Computed values

| formula | symmetry | functional | remark | result |
|---|---|---|---|---|
| tetragonal Bi4TiSi2O12 | I-42d, #122 | r2SCAN | - | net moment 0.00 μB per formula unit |
| rhombohedral CoRhF6 | R-3, #148 | r2SCAN | - | total spin moment per formula unit 4.0 μB |
| tetragonal Pt4NiCu3 | P4/mmm, #123 | MVS | another spin order may be lower | total spin moment 1.74 μB per formula unit |
| monoclinic Pt2BP7F24 | Pm, #6 | HSE06+D3 | - | magnetic moment per formula unit 0.00 μB |